Computed values

[r2SCAN] orthorhombic Y2Ni2Pt [#71]: Re εr at 633 nm wavelength = -0.56, imaginary part of the dielectric function at 633 nm = 22
[r2SCAN] Heusler NbRu2Al, uniaxially strained by +1.6% along [001]: crystal density = 9.106 g/cc, average nearest-neighbor distance = 2.672 Å, minimum first-shell coordination distance d_min of Ru = 2.672 Å, maximum first-shell bond length around ruthenium = 2.672 Å, average transverse strain = -0.405 %